[OFR2] rhombohedral Au4 W1 (R-3m, no. 166): cell volume (hexagonal axes, 15 atoms) = 251.7 Å³, volume per atom = 16.78 Å³
[MACE-MPA-0 (machine-learned potential)] orthorhombic Ge2 Hf1 Ti1 V2 (Cmcm, no. 63): cell volume = 384.2 Å³, number of atoms in the cell = 24
[GGA-PBEsol] tetragonal C1 N1 Ti4 (I-4m2, no. 119): cell volume V = 152.1 Å³, number of formula units Z = 2
[r²SCAN] orthorhombic In1 La2 Sn2 (Immm, no. 71): unit-cell volume = 608.6 Å³, number of formula units Z = 4
[PBE+U] orthorhombic Cr3 Ni1 O8 Zn1 (Cmc21, no. 36): volume of the conventional unit cell = 563.7 Å³, number of atoms in the cell = 52
[optB86b-vdW] monoclinic K2 O3 Si1 (P21/c, no. 14): cell volume V = 1198 Å³, number of formula units Z = 12
[HSE] monoclinic Cs1 Lu2 O4 Rb1 (P2/c, no. 13): unit cell volume = 273.4 Å³, number of formula units Z = 2
[AM05] tetragonal Cu1 Mo1 Ni2 (I-4m2, no. 119): unit cell volume = 93.90 Å³, number of formula units Z = 2, volume per atom = 11.74 Å³
[GGA-PBE] orthorhombic Cs2 O3 Pb1 (Cmc21, no. 36): unit cell volume (Z = 4) = 565.4 Å³
[r²SCAN] orthorhombic As1 Ni9 Si2 (Cmmm, no. 65): volume of the conventional unit cell (24 atoms) = 255.6 Å³
[r²SCAN] rhombohedral As2 Ca1 Li4 (R-3m, no. 166): cell volume V (hexagonal axes, 21 atoms) = 375.3 Å³, volume per atom = 17.87 Å³
[PET-OMAD-S (machine-learned potential)] tetragonal Cd1 O2 Zn1 (P-4m2, no. 115): unit cell volume (8 atoms) = 110.4 Å³
[HSEsol] Ga2Sn2S5 (Pna21): volume of the unit cell = 831.2 Å³, number of atoms in the cell = 36
[N12] Al3BN2P2 (Pm): unit cell volume (Z = 1) = 101.3 Å³
[r²SCAN] orthorhombic Ba1 Ge2 Pd1 (Cmcm, no. 63): volume of the unit cell (Z = 4) = 377.0 Å³
[PBE+D3] cubic In1 Li1 (Fd-3m, no. 227): cell volume V = 307.5 Å³, number of formula units Z = 8, volume per atom = 19.22 Å³
[HSE] orthorhombic Al1 Cu1 S1 Se1 (I212121, no. 24): unit cell volume (16 atoms) = 323.8 Å³
[revPBE+D3] tetragonal Cs2 Hg6 S7 (P42nm, no. 102): conventional cell volume = 824.4 Å³, number of atoms in the cell = 30
[r²SCAN] rhombohedral Ir2 Ni2 Ru3 (R-3m, no. 166): cell volume V (hexagonal axes, 21 atoms) = 273.5 Å³, volume per atom = 13.02 Å³
[PET-OMat-S (machine-learned potential)] trigonal N3 Ti2 Zr1 (P-3m1, no. 164): unit cell volume = 62.79 Å³, number of atoms in the cell = 6
[r²SCAN] monoclinic Ag1 Bi1 Cd1 (C2/m, no. 12): cell volume V = 305.4 Å³, number of atoms in the cell = 12
[r²SCAN] cubic Al1 N4 Sc3 (Pm-3m, no. 221): unit-cell volume = 86.42 Å³, number of formula units Z = 1
[r²SCAN] tetragonal As1 In3 P2 (I4/mmm, no. 139): unit cell volume = 258.1 Å³, number of formula units Z = 2
[r²SCAN] cubic Co8 Si3 Ta3 (Fm-3m, no. 225): unit cell volume (Z = 8) = 1355 Å³
[r²SCAN] Zr4In5Ga2 (P2/m): unit cell volume (11 atoms) = 231.8 Å³
[DFT-LDA] monoclinic Mo1 Nb1 S5 Te3 W2 (Pm, no. 6): unit-cell volume (Z = 1) = 240.9 Å³, volume per atom = 20.07 Å³
[GGA-PBEsol] monoclinic Co2 Ga3 La3 (C2/m, no. 12): cell volume = 335.4 Å³, number of formula units Z = 2
[r2SCAN+rVV10] monoclinic NaOH·H2O (C2/m, no. 12): conventional cell volume = 217.0 Å³, number of formula units Z = 4
[PET-OMat-S (machine-learned potential)] tetragonal Br1 I3 Rb2 Sn1 (I4mm, no. 107): volume of the unit cell (14 atoms) = 713.0 Å³
[r²SCAN] tetragonal La1 Mn1 N1 Si1 (P4/nmm, no. 129): volume of the unit cell = 129.6 Å³, number of formula units Z = 2, volume per atom = 16.20 Å³
[WC] orthorhombic Nb1 O10 Ta1 V2 (Amm2, no. 38): cell volume V = 428.1 Å³, number of atoms in the cell = 28, volume per atom = 15.29 Å³
[GGA-PBE] Nb2CSn MAX phase (P63/mmc, no. 194): cell volume = 128.2 Å³, number of atoms in the cell = 8